Computed values

crystal & space group & method & mean linear thermal expansion (1000 K) [ppm/K] & mean linear thermal expansion (1300 K) [ppm/K] \\
\hline
Cu2InGaSe4 & I-4 & r2SCAN & 10.0 & 10.1 \\